{"formula": "orthorhombic Na2 S3", "sg": "Cmc2_1", "xc": "r2SCAN+rVV10", "net magnetic moment [μB per formula unit]": 0.00}
{"formula": "monoclinic Ca2 P2 Se6", "sg": "P2_1/c", "xc": "HSE06", "net magnetic moment [μB per formula unit]": 0.00}
{"formula": "trigonal Mo1 Nb3 S4 Se4", "sg": "P3m1", "xc": "PBE+D3(BJ)", "net magnetic moment [μB per formula unit]": 0.28}
{"formula": "tetragonal Al1 Fe2 Mn4 Pb1", "sg": "I4/mmm", "xc": "HSE06", "remark": "another spin order may be lower", "net magnetic moment [μB per formula unit]": 22.20}
{"formula": "tetragonal Ba1 Mn1 Sb2", "sg": "P4/nmm", "xc": "HSE06", "net magnetic moment [μB per formula unit]": 0.00}
{"formula": "RhCo", "sg": "R-3m", "xc": "revTPSS", "net magnetic moment [μB per formula unit]": 0.00}
{"formula": "orthorhombic O7 V1 Y3", "sg": "C222_1", "xc": "r2SCAN", "net magnetic moment [μB per formula unit]": 0.01}
{"formula": "orthorhombic S1 Sc7 Si6", "sg": "Pmmn", "xc": "r2SCAN", "net magnetic moment [μB per formula unit]": 0.00}
{"formula": "Heusler FeCo2In", "sg": "Fm-3m", "xc": "PBEsol", "net magnetic moment [μB per formula unit]": 5.08}
{"formula": "perovskite SrFeO3", "xc": "PBE+U", "net magnetic moment [μB per formula unit]": 4.01}
{"formula": "orthorhombic Mo1 Ta1 Te4", "sg": "Pmn2_1", "xc": "r2SCAN", "net magnetic moment [μB per formula unit]": 0.00}
{"formula": "monoclinic Am1 I2", "sg": "P2_1/c", "xc": "BLYP+U", "net magnetic moment [μB per formula unit]": 7.00}
{"formula": "monoclinic Cl14 Pd5", "sg": "C2", "xc": "r2SCAN+rVV10", "net magnetic moment [μB per formula unit]": 0.00}
{"formula": "hexagonal Sb3 Sc2 Zn1 Zr3", "sg": "P6_3/mcm", "xc": "r2SCAN+rVV10", "net magnetic moment [μB per formula unit]": 0.00}
{"formula": "hexagonal Cs1 Lu2 O4 Rb1", "sg": "P6_3/mmc", "xc": "HSE06", "net magnetic moment [μB per formula unit]": 0.00}
{"formula": "triclinic Co7 Fe1 Rh2", "sg": "P-1", "xc": "r2SCAN", "net magnetic moment [μB per formula unit]": 17.92}
{"formula": "orthorhombic Cr1 N5 Nb3 Ti1", "sg": "Imm2", "xc": "HSE06", "remark": "another spin order may be lower", "net magnetic moment [μB per formula unit]": 2.67}
{"formula": "red bronze KMo3O9", "xc": "PBEsol", "net magnetic moment [μB per formula unit]": 0.00}
{"formula": "trigonal As1 Ba1 Na1 O4", "sg": "P3m1", "xc": "r2SCAN", "net magnetic moment [μB per formula unit]": 0.00}
{"formula": "Ni7PtSi8", "sg": "P-1", "xc": "r2SCAN", "net magnetic moment [μB per formula unit]": 0.00}
{"formula": "hexagonal C1 In1 Sc2", "sg": "P6_3/mmc", "xc": "PBEsol", "net magnetic moment [μB per formula unit]": 0.00}
{"formula": "orthorhombic La1 Mg1 Ni2", "sg": "Pnma", "xc": "r2SCAN", "net magnetic moment [μB per formula unit]": 0.00}
{"formula": "triclinic Cu1 O8 V3", "sg": "P-1", "xc": "r2SCAN", "net magnetic moment [μB per formula unit]": 0.00}
{"formula": "triclinic As2 Cu1 Mg2 O8", "sg": "P-1", "xc": "r2SCAN+D3(BJ)-ATM", "remark": "other calculations of this phase find no net moment", "net magnetic moment [μB per formula unit]": 1.00}
{"formula": "Ti3MnFe2", "sg": "P4/mmm", "xc": "LDA (VWN)", "remark": "doubtful", "net magnetic moment [μB per formula unit]": 0.00}
{"formula": "triclinic Fe3 Ga2 Mn4", "sg": "P-1", "xc": "r2SCAN", "net magnetic moment [μB per formula unit]": 0.00}
{"formula": "trigonal Al1 Mn2 Pd9", "sg": "P-3m1", "xc": "r2SCAN", "remark": "another spin order may be lower", "net magnetic moment [μB per formula unit]": 9.63}
{"formula": "hexagonal Al3 In1 Te4", "sg": "P6_3mc", "xc": "r2SCAN", "net magnetic moment [μB per formula unit]": 0.00}
{"formula": "cubic Al1 Fe4 U1", "sg": "F-43m", "xc": "rMS-RPBEl", "remark": "doubtful; another spin order may be lower", "net magnetic moment [μB per formula unit]": 5.80}
{"formula": "cubic Mn1 N1 Pd3", "sg": "Pm-3m", "xc": "r2SCAN", "remark": "the magnetic order is undecided", "net magnetic moment [μB per formula unit]": 0.00}
{"formula": "tetragonal Co1 Fe4 Ir1 Si2", "sg": "P-4m2", "xc": "PBEsol", "net magnetic moment [μB per formula unit]": 9.53}
{"formula": "triclinic As1 Fe6 Li10 Mn1 O32 P7", "sg": "P1", "xc": "r2SCAN+U", "remark": "the magnetic order is undecided", "net magnetic moment [μB per formula unit]": 5.00}